Simulation summary

Compound; Space group; Functional; Remark; Result
IrNi5; Cmmm; GGA-PBEsol; -; magnetic moment 3.20 μB/formula unit
orthorhombic NdLuSc2O6; Pmc21; r²SCAN; 4f moments left out; total spin moment 0.00 μB/formula unit
triclinic Ag7CoF12; P-1; r2SCAN+U; -; net magnetic moment 2.0 μB per formula unit
SnReS4; C2/m; optB86b-vdW; another spin order may be lower; total magnetic moment 0.99 μB/formula unit
monoclinic BiIn3Te6; Pm; r2SCAN+rVV10; -; total spin moment 0.00 μB per formula unit
orthorhombic Rh2B; Pnma; r²SCAN; -; magnetic moment 0.00 μB/formula unit
trigonal CaMnF6; P312; SCAN; another spin order may be lower; total magnetic moment 3.00 μB/formula unit
tetragonal WCoRu2; P4/mmm; r²SCAN; -; magnetic moment per formula unit 0.00 μB
tetragonal Fe2Co3Ni3; P-4m2; GGA-PBE; another spin order may be lower; magnetic moment per formula unit 12.10 μB
cubic K2UTaO6; Fm-3m; r2SCAN+U; -; total spin moment 0.00 μB per formula unit
CuS; P4/nmm; r2SCAN+rVV10; -; net moment 0.00 μB/formula unit
Co2Cu; P-3m1; r2SCAN+rVV10; other calculations of this phase find no net moment; net magnetic moment 3.56 μB per formula unit
triclinic V2AgO6; P-1; r²SCAN; other calculations of this phase find no net moment; net moment per formula unit 1.00 μB
monoclinic Zr2MoO4(PO4)2 (zirconium molybdate phosphate); C2/c; r2SCAN+U; -; magnetic moment 0.00 μB/formula unit
hexagonal UHg2; P6/mmm; rVV10; other calculations of this phase find no net moment; net magnetic moment 3.26 μB per formula unit
monoclinic HAsTeO5; P21/c; HSE06+D3; -; net magnetic moment 0.00 μB per formula unit
rhombohedral PbB2VO6; R-3; GGA-PBEsol; another spin order may be lower; net moment per formula unit 1.0 μB
tetragonal HgTlIn2P4; I-42m; r2SCAN+rVV10; -; net moment 0.00 μB/formula unit
triclinic MnFe4Ga; P-1; r²SCAN; -; net moment 13.9 μB/formula unit
monoclinic CuNbF8; C2/m; r2SCAN+rVV10; -; total magnetic moment 0.00 μB per formula unit
tetragonal CaHI (calcium hydride iodide); P4/nmm; r2SCAN+rVV10; -; magnetic moment 0.00 μB/formula unit
NaInGeTe4; I-4; r2SCAN+rVV10; -; total spin moment 0.00 μB per formula unit
orthorhombic GaAl3N4; Pmn21; HSE06; -; net magnetic moment 0.00 μB per formula unit
Sr6YRh(BO3)6; R-3; HSE06; -; total magnetic moment 0.00 μB per formula unit
orthorhombic NaBaH3; Pnma; HSE06; -; net magnetic moment 0.00 μB per formula unit
Na2Ta3N4; P-3m1; r2SCAN+rVV10; -; magnetic moment 0.00 μB/formula unit
YPd2P2; I4/mmm; r²SCAN; -; total spin moment 0.00 μB per formula unit
LiSrSb; Pnma; r²SCAN; -; net moment 0.00 μB/formula unit
monoclinic CaFeReO6; Pc; HSE06; -; net magnetic moment 0.00 μB/formula unit
2H-silver nickelate; P63/mmc; r²SCAN; -; magnetic moment 1.0 μB/formula unit
tetragonal Sr2IrO4 (distrontium iridium tetroxide); I41/acd; r2SCAN+rVV10; the magnetic order is undecided; net moment per formula unit 0.99 μB
TlGaF4; P4/mbm; HSEsol; -; total magnetic moment 0.00 μB/formula unit